Calculated properties

At the DFT-r2SCAN level, LiLuIn₂ [Fm3̄m] shows a magnetic moment per formula unit of 0.00 μB.
According to DFT-PBEsol, Ba15PdHf16O48 [Imm2] has a magnetic moment per formula unit of 0.00 μB.
According to DFT (LDA), Mn₃Ga [Pm3̄m] (remark: other calculations of this phase find no net moment) has a magnetic moment per formula unit of 3.81 μB.
At the r²SCAN+rVV10 level, CsRbCd₂F₆ [P4/mmm] shows a magnetic moment per formula unit of 0.00 μB.
At the r²SCAN+rVV10 level, Al(CN)3 [Fm-3m] shows a magnetic moment per formula unit of 0.00 μB.
At the DFT-r2SCAN level, MnN [Cccm] shows a magnetic moment per formula unit of 0.00 μB.
At the DFT-r2SCAN level, KBaNbO₄ [Pna2₁] shows a magnetic moment per formula unit of 0.00 μB.
According to r²SCAN+rVV10, stibioclaudetite (SbAsO₃) has a magnetic moment per formula unit of 0.00 μB.
At the DFT-r2SCAN level, Mg₃Ru₄Sb₃ [I4/mmm] shows a magnetic moment per formula unit of 0.00 μB.
According to DFT-r2SCAN, HfTa₂C₃ [Immm] has a magnetic moment per formula unit of 0.00 μB.
According to r²SCAN+U, CaTi₂O₄ [Cmcm] has a magnetic moment per formula unit of 0.00 μB.
According to PBEsol+SOC, RhCo₃Ni₂Al₆ [I4/mmm] (remark: another spin order may be lower) has a magnetic moment per formula unit of 0.73 μB.